[DFT (r2SCAN)] NaY3SiS7 in P63, (11-20) surface, ending in half a plane of Na2Si2S2 over 2 S: surface energy per unit area = 0.74 J m-2
[DFT (r2SCAN)] Zr3O3N2(1 0 0) slab in Cmcm, orthorhombic: surface energy per unit area = 1.21 J m-2
[DFT (r2SCAN)] neodymium beryllium aluminum sulfide Nd3BeAlS7 in P63, hexagonal, (10-10) facet: surface energy per unit area = 0.69 J m-2
[DFT (r2SCAN)] Nd2Ir2O7 in Cmc21, (041) surface: surface energy per unit area = 1.01 J m-2
[DFT (r2SCAN)] MnP-type ZrTe in Pnma, (011) surface: surface energy per unit area = 0.86 J m-2
[DFT (r2SCAN)] ordered Sc0.5Al0.5Zr6N8(1 1 0) slab in P4/mmm, tetragonal: surface energy per unit area = 1.47 J m-2
[DFT (LDA)] ZrGe in Pnma, (001) surface, 8.1 Å film (remark: doubtful: it includes the strain energy of another functional's geometry): surface energy per unit area = 1.62 J m-2
[r²SCAN+rVV10] Se5S(0 0 1) slab in C2/c, monoclinic: surface energy per unit area = 0.15 J m-2